| Formula | Space group | Theory | Remark | Result |
|---|---|---|---|---|
| MnFe3 | #225 | r2SCAN meta-GGA | - | total magnetic moment per atom 2.92 μB/atom |
| IrCoGe | P4/nmm | r2SCAN meta-GGA | doubtful: the cells may be in different spin or electronic states, so their differences needn't come from the stated change | average DOS within approximately ±0.4 eV of the Fermi level 0.622 states/eV per atom |